Computed values

WC predicts that Sc3Cu2Hg (P4/mmm, tetragonal) has an average volume per atom of 17 Å^3/atom.